{"compound": "hexagonal bismuth(III) phosphate", "space_group": "P3₁21", "method": "r2SCAN", "remark": "signs depend on the cell's orientation", "electro-optic coefficient r11 [pm/V]": -7.13, "electro-optic coefficient r41 [pm/V]": -0.07}
{"compound": "KLaSiSe4", "space_group": "P21", "system": "at 600 K", "method": "r2SCAN+rVV10", "intragranular κ_lat along the a axis (grain size 100 nm) [W/(m·K)]": 0.45, "b-axis lattice thermal conductivity of a single 100 nm grain [W/(m·K)]": 0.43, "single-grain lattice thermal conductivity κl (c axis, 100 nm grain) [W/(m·K)]": 0.28}